DFT results

[r²SCAN] InBiO2 in #194: ε2^inter(0.5 eV) = 0.00, ε2^inter(0.75 eV) = 0.01, ε2^inter(1 eV) = 0.19, ε2^inter(1.25 eV) = 0.42, ε2^inter(1.5 eV) = 0.47, ε2^inter(2 eV) = 1.6
[optPBE-vdW] La3Te4 in #166, using the La3Se4 cell parameters: calculated band gap = 0.00 eV
[r2SCAN+rVV10] Sn2CdBr6 in #12: bulk elastic modulus = 20 GPa
[HSE06] glassy O66.67Hf33.33, Sn_Hf center (remark: this method missed its lab check; a learned potential made the glass; only 2 of 6 sites gave a value): standard deviation of the vertical 0 → -1 trap level above the valence band edge, taken over sites = 0.06 eV
[HSE06] GaVO4 (gallium orthovanadate) in #12, Co_Ga center: E(+3/+1) - E_VBM = 0.28 eV, E_CBM - E(+3/+1) = 3.43 eV, E(+1/0) - E_VBM = 0.87 eV, E_CBM - E(+1/0) = 2.84 eV, E(0/-1) - E_VBM = 2.00 eV, E_CBM - E(0/-1) = 1.71 eV
[HSE06] Sr6As3P in Cm: calculated band gap = 1.15 eV
[r²SCAN] Ti13Si3 in Pmm2: Bader volume averaged over Ti sites = 14.3 Å3, Bader volume averaged over Si sites = 23.5 Å3
[r2SCAN+rVV10] Bi4Au3Pr3 in #220, V_Au^× center, Au-rich limit: formation energy E_f = 1.00 eV
[HSE06] PdY4SeS2 in #10: calculated band gap = 0.00 eV
[r²SCAN] AlGa2Zr2 in #43: modulus of the gallium nuclear quadrupole coupling e²Qq/h = 28.7 MHz, highest NQR transition frequency for Ga = 15.1 MHz, Vzz at the Al nucleus = 0.93 ×10²¹ V/m², ηQ(Al) = 0.53, modulus of the aluminum nuclear quadrupole coupling e²Qq/h = 3.31 MHz, highest NQR transition frequency for Al = 0.945 MHz
[r²SCAN] SrTa2O6 in Pnma: % change in a per 1% change in cell volume = 0.34, Δb/b (%) per 1% ΔV/V = 0.28, percentage change in lattice constant c for a volume change of 1% = 0.38
[r²SCAN] RhSr2H7 in #15: bandgap (r2SCAN, SOC not included) = 2.95 eV
[r2SCAN+rVV10] In0.104Ga0.896Se in #194, random-alloy phase: ⟨dNN(In–Ga)⟩ = 2.59 angstrom, ⟨dNN(In–Se)⟩ = 2.63 angstrom, average first-neighbour Ga–Ga interatomic distance = 2.44 angstrom, ⟨dNN(Ga–Se)⟩ = 2.46 angstrom
[r²SCAN] ErTb3Li4S8 in #166: energy above the convex hull = 1 meV/atom, ρ = 4.72 g/cm³
[r²SCAN] Ga2CuIr4Cr in #123, 193Ir Mössbauer parameters: δ(Ir) relative to metallic Ir = -0.74 mm/s
[r2SCAN + SOC] FeMoAs2 in #26: m_orb(Mo) for M ∥ a = 0.000 μ_B, m_orb(Mo) for M ∥ b = -0.005 μ_B, m_orb(Fe) for M ∥ b = 0.057 μ_B